At the r2SCAN+rVV10 level, Sr2GaGeP (space group No. 11) shows a B0 of 40 GPa. At the PBEsol+DMFT level, Cu2Sb-type MnAlGe (space group P4/nmm) (at 15 GPa) shows a long-time d-shell moment in the paramagnet (maximum over sites) of 1.790 Bohr magnetons and a largest instantaneous d-shell magnetic moment of 2.465 Bohr magnetons. According to r²SCAN, the N_O–P_Si center in ZrSiO4 (space group No. 141) (remark: N_O–P_Si(+5) may not be converged; the host may rearrange around N_O–P_Si(+5)) has a metastable (4+/5+) thermodynamic transition level above the valence band edge of -0.27 eV. According to r2SCAN+rVV10 with HSE06 band edges, a hexagonal Cd(0001) contact on hexagonal AlN(10-10) (remark: this method failed a lab check: a barrier's change between two metals on one substrate) has an electron barrier height of 2.73 eV and a hole barrier height of 2.92 eV. At the r2SCAN with HSE06 band edges level, a Va_N center in ordered In0.5Al0.5N (space group No. 26) (Wyckoff 2a, (x, y, z) = (0, 0.19, 0.59), μi fixed by the compound's decomposition products) (remark: further charges may be stable) shows an E_form at the VBM (q = +3) of -0.17 eV, an E_form at the VBM (q = +2) of 0.18 eV, an E_form at the VBM (q = +1) of 0.55 eV and an E_form at the VBM (q = 0) of 3.03 eV. According to r²SCAN, BaIr2Si2 (barium iridium silicide) (space group No. 14) has an enthalpy of formation of -0.96 eV/atom. According to HSE, Sn on In's site in AgCd2InS4 (space group I-42m) (remark: further charges may be stable) has a (0/+) thermodynamic transition level above the valence band edge of 1.74 eV and a (0/+) thermodynamic transition level below the conduction band edge of 0.03 eV. According to PET-OMat-S (machine-learned potential), InGa3P3Sb (space group P3m1) (+0.8% biaxial strain in the (11-20) plane) has a lowest Γ-point phonon frequency excluding acoustic modes (imaginary reported as negative) of 37.97 cm^-1.